formula  space group  functional  remark  result
TiHfSe4  P2/m  HSE06+D3(BJ)  -  volume of the conventional unit cell 132.1 Å³; number of formula units Z 1; volume per atom 22.01 Å³
InB2N3  Amm2  rev-vdW-DF2  -  volume of the unit cell 258.9 Å³; number of atoms in the cell 24
BaC2  C2/m  DFT (LDA)  -  unit cell volume (Z = 4) 263.0 Å³
Nb4Ru5Ag  C2/m  DFT-PBEsol  -  unit cell volume 308.7 Å³; number of formula units Z 2; volume per atom 15.43 Å³
CsLi2Sb  Fm-3m  DFT (LDA)  -  unit cell volume (16 atoms) 412.3 Å³
AgMo3O8  C2/m  DFT-PBEsol  doubtful  volume of the unit cell (Z = 2) 594.5 Å³
AlB15As8P8  C2  r²SCANh  -  conventional cell volume (64 atoms) 837.1 Å³; volume per atom 13.08 Å³
ordered Cd0.75Zn0.25S0.5Se0.5  P3m1  DFT-r2SCAN  -  unit cell volume 204.5 Å³; number of atoms in the cell 8; volume per atom 25.56 Å³